At the PET-MAD-S 1.6 (machine-learned potential) level, Al2Ga2Sb3As [Fmm2] shows a volume of the unit cell of 880.2 Å³ and a number of formula units Z of 4. According to DFT (PBEsol), AlAuRu3B7 [Pm] has a unit cell volume of 121.1 Å³ and a number of atoms in the cell of 12. According to EAM (force field), CoAg4 [I4/m] has a cell volume of 163.2 Å³ and a number of formula units Z of 2. According to MACE-MPA-0 (machine-learned potential), γ-YPS has a unit cell volume (Z = 2) of 292.9 Å³. According to PBE+D3(BJ), Al2AsSb [P-4m2] has a unit cell volume of 103.3 Å³ and a number of formula units Z of 1. At the PET-OMAD-S+D3(BJ) (machine-learned potential) level, WTiO4 [C2/m] shows a conventional cell volume (Z = 4) of 288.8 Å³. According to HSE06+D3(BJ), RuOI2 [Immm] has a unit-cell volume (Z = 2) of 183.6 Å³ and a volume per atom of 22.95 Å³. According to r2SCAN meta-GGA, Np3ScNa4S8 [R-3m] has a volume of the conventional unit cell (hexagonal axes) of 1108 Å³ and a number of formula units Z of 3. According to DFT-LDA, SrIrGe3 [I4mm] has a volume of the conventional unit cell of 194.2 Å³ and a number of atoms in the cell of 10. At the GFN1-xTB (tight binding) level, wurtzite copper monochloride [P6_3mc] shows a unit-cell volume (4 atoms) of 83.66 Å³ and a volume per atom of 20.91 Å³. At the MS-PBEl level, CsCl-type nickel monoaluminide shows a cell volume of 23.67 Å³, a number of atoms in the cell of 2 and a volume per atom of 11.84 Å³. According to DFT (PBE), chromic sulphate [R-3] has a conventional cell volume (hexagonal axes) of 1313 Å³, a number of atoms in the cell of 102 and a volume per atom of 12.87 Å³. At the MACE-MPA-0 (machine-learned potential) level, ZnBa3S4 [R-3c] shows a unit-cell volume (hexagonal axes, 48 atoms) of 1437 Å³. At the PET-OMat-S (machine-learned potential) level, Mg2ZnN2 [I4/mmm] shows a unit cell volume (Z = 2) of 122.1 Å³. At the DFT-LDA level, BiInS2 [R3m] shows a unit-cell volume (hexagonal axes) of 298.3 Å³ and a number of formula units Z of 3. At the PET-OMat-S (machine-learned potential) level, Zn3MgS4 [Amm2] shows a cell volume of 351.1 Å³ and a number of formula units Z of 2.